Calculated properties

At the PBEsol level, BaPdAgIn (R3m) shows a phonon-limited resistivity at 300 K of 20.7 μΩ cm. According to r²SCAN, SrPd2Ge2 (I4/mmm) has a phonon-limited resistivity at 300 K of 31.0 μΩ cm.